- Zr3Re3SiP2 (P-62m): DFT (PBEsol) unit cell volume (9 atoms) 138.1 Å³